First-principles data

compound; space group; system; measured; theory; remark; result
In-Ag-Cu-Sn compound InAgCu₂Sn₈; I4/mmm, No. 139; -; -; PBEsol; -; average volume per atom 25 Å3/atom
Y-Ga-Sn compound Y₄GaSn; C2/c, No. 15; 119Sn nuclear gamma resonance (NGR) spectrum; -; r2SCAN; -; "δIS (Sn, rel. to CaSnO₃ or SnO₂) 1.78 mm/s; Mössbauer quadrupole splitting of tin -1.03 mm/s; EFG Vzz (Sn) 12.4 ×10²¹ V/m²"
In₂Te₃ (diindium tritelluride); C2/m, No. 12; -; "In2Te3 (F-43m): cohesive energy 2.72 eV per atom (heats of formation); In2Te3 (ZnS type, F-43m): formation enthalpy -199 kJ/mol (298 K); In2Te3 (sphalerite, F-43m): density 5.8 g/cm³ (high-temperature form)"; r²SCAN+rVV10; -; "energy above the convex hull 89 meV per atom; cohesive energy 2.89 eV/atom; theoretical density 5.73 g/cc; E_form (SOC) -0.328 eV/atom"
CaCoTe2O8; Cmmm; -; -; r²SCAN+U; -; average volume per atom 12 Å3/atom
C₃H₅LiO₄; P2₁/c, No. 14; (102̄) face, top layer a half layer of H, then LiO, from the bulk band edges; -; r²SCAN+rVV10; -; valence band maximum below the vacuum level 6.5 eV
Th-Pt-Au compound Th₄Pt₃Au; Imm2, No. 44; -; -; r2SCAN; -; "optical reflectivity R at 450 nm 40 %; optical reflectivity R at 550 nm 55 %; optical reflectivity R at 633 nm 58 %; optical reflectivity R at 650 nm 58 %"
Y₄PS₂; C2/m, No. 12; -; -; r2SCAN; -; elastic constant C46 0.4 GPa
Bi2S3; R-3c; electrons; -; HSE06+SOC; -; "absolute Seebeck coefficient S(T = 600 K) at doping level N = 1e+18 cm⁻³ -682 uV/K; absolute Seebeck coefficient S(T = 600 K) at doping level N = 1e+19 cm⁻³ -487 uV/K; absolute Seebeck coefficient S(T = 600 K) at doping level N = 1e+20 cm⁻³ -290 uV/K; absolute Seebeck coefficient S(T = 600 K) at doping level N = 1e+21 cm⁻³ -106 uV/K"
Pd6BiAs; R-3m; -; -; r2SCAN; -; D(E) averaged from about 0.2 eV below to about 0.2 eV above EF 0.599 states/eV per atom
chromium cobalt phosphide (CrCoP); Pnma, No. 62; -; -; r2SCAN; -; log-log slope of magnetic moment versus volume 1.72
Ba-Sr-Mg compound BaSr₅Mg₆; Cmmm, No. 65; -; -; r2SCAN; -; "interband part of Im ε(ω) at a photon energy of 3 eV 5.1; interband part of Im ε(ω) at a photon energy of 5 eV 1.6"
InGa₅N₄As₂; P1, No. 1; -; -; r2SCAN; -; average volume per atom 15 Å3/atom
potassium manganese chromium oxide (K₃MnCrO₈); R3m, No. 160; native Cr interstitial, chemical potential limit: equilibrium with host decomposition phases; -; r²SCAN with HSE06 band edges; further charges may be stable; "formation energy E_f of the defect with charge +3 for a Fermi level at the top of the valence band 3.56 eV; formation energy E_f of the defect with charge +2 for a Fermi level at the top of the valence band 2.96 eV; formation energy E_f of the defect with charge +1 for a Fermi level at the top of the valence band 3.54 eV"
thallium platinum selenide (TlPt₂Se₃); P3̄m1, No. 164; at 600 kelvin; -; r2SCAN; -; "50% quantile of the κL-weighted phonon frequency distribution for a 100 nm grain size 31 1/cm; 90% quantile of the κL-weighted phonon frequency distribution for a 100 nm grain size 171 1/cm"
chromium manganese arsenide (CrMnAs); P4/nmm, No. 129; -; -; r2SCAN; -; magnetic moment per atom 0.0 μ_B/atom
Gd-Ru-Cd compound Gd₄RuCd; F4̄3m, No. 216; -; -; r2SCAN; metallic, and in good metals electrons carry most of the heat; "bulk-to-shear modulus ratio 2.28; longitudinal acoustic velocity 3.22 km s⁻¹; vt 1.69 km s⁻¹; mean sound velocity vm 1.89 km s⁻¹; T_Debye 188 K; theoretical minimum κL 0.41 W/m·K"
La-Ru-Pd-Pt compound La₆RuPdPt₂; R3, No. 146; -; -; r2SCAN; -; g(EF) 0.78 per eV per atom
Ba3Rh2Sn4; C2/m; 119Sn Mössbauer spectrum; -; r2SCAN; -; mean isomer shift δ with respect to CaSnO₃ or SnO₂ 2.02 mm/s
LiAgAu₂Ti₂O₆; C2/m, No. 12; -; -; r2SCAN; no self-trapped carrier was found; stabilization energy due to electron self-trapping 0.00 eV
AgSb₂F₁₁; I4/mcm, No. 140; -; -; r2SCAN; -; "EFG Vzz (Ag) 2.10 ×10²¹ V/m²; EFG asymmetry (Ag) 0.00; EFG Vzz (Sb) 10.9 ×10²¹ V/m²; EFG asymmetry (Sb) 0.03; modulus of the antimony nuclear quadrupole coupling e²Qq/h 144 MHz; highest Sb NQR frequency 43.1 MHz"
tantalum vanadium molybdenum carbide (TaVMoC₂); R3m, No. 160; (112̄0) face, 4.5 Å thin film; -; r²SCAN+SOC; -; D(E) averaged from about 0.2 eV below to about 0.2 eV above EF 0.582 states/eV per atom
La₆O₆SeS₂; P3̄1m, No. 162; -; -; MACE-MPA-0 (machine-learned potential); -; "Voigt–Reuss–Hill shear modulus 45.08 GPa; Young's modulus E in the Hill approximation 116.7 GPa; c11 142.1 GPa; c12 66.42 GPa; c13 67.56 GPa; c33 167.4 GPa"
Ba-Sr-Ca-Pt compound Ba₂SrCaPt; P4/mmm, No. 123; -; -; r2SCAN; -; "plasma frequency ωp 2.69 eV; Fermi-surface rms average of vF 4.08 ×10⁵ m/s; interconnect figure of merit ρλ 30.5 ×10⁻¹⁶ Ω m²; min. plasma freq. 2.61 eV; largest principal value of ωp 2.84 eV; ρ0λ along the best axis 26.9 ×10⁻¹⁶ Ω m²"
TlAsO2; Pbcm; -; -; r2SCAN; -; "theoretical density 6.85 g/cc; energy above the lowest-energy combination of other phases 23 meV per atom; cohesive energy 3.78 eV/atom"
Pb2STe; R3m; -0.5% biaxial strain in the (0001) plane; -; r2SCAN; -; strain perpendicular to the (0001) plane 0.530 %
Sn₅S₂Se₃; I4/mmm, No. 139; -; -; r2SCAN; -; "theoretical density 5.685 g/cc; mean nearest-neighbour distance 2.912 Å; lattice constant a 4.198 Å; unit-cell parameter c 29.65 Å; average distance from the Sn site to its 6 nearest neighbors 2.968 Å"
Sn2Pb2HgSe5; Cm; -; -; MACE-MPA-0 (machine-learned potential); doubtful: the cell and its end members may not have kept one structure; ΔE_mix vs. C2/m Sn₄HgSe₅ and C2/m Pb₄HgSe₅ -0.168 meV per atom
Si; Fd-3m; La migration by the interstitial mechanism, diamond-cubic, charge +3; -; r2SCAN; "At the highest saddle the closed shell isn't the lowest electronic state; If the spin changes on the way, to 2 unpaired electrons, the barrier in r2SCAN could be as low as 0.94 eV; If the spin changes on the way, to 2 unpaired electrons, the barrier in HSE06 could be as low as 1.17 eV"; Em (3D) 1.08 eV
ErMo(CN)₈·4H₂O; P4/nmm, No. 129; -; -; r²SCAN+rVV10; "4f levels left out; 4f moments left out"; "hydrostatic pressure coefficient of the energy gap -42.5 meV/GPa; calculated change in band gap per unit volumetric strain 1.58 eV; calculated slope of the minimum direct gap vs. ln(V/V0) 1.27 eV; log-log slope of magnetic moment versus volume 0.18; inverse volume compressibility 37.1 GPa"
Ca-Ag-In compound CaAg₅In; I4̄m2, No. 119; -; -; r2SCAN; -; "nearest-neighbour Ag–In distance 2.75 Å; shortest Ag–Ag distance 2.78 Å; nearest-neighbour Ca–Ag distance 3.10 Å"
calcium bismuth oxide (CaBi₂O₆); P4₂/mnm, No. 136; -; -; HSE06+SOC; -; "undoped Seebeck coefficient at 600 K in the density-of-states scattering model -839 uV/K; undoped Seebeck coefficient at 900 K in the density-of-states scattering model -559 uV/K"
Pd₄SiGe₃; Pmm2, No. 25; -; -; SevenNet-l3i5 (machine-learned potential); -; average volume per atom 21 Å3/atom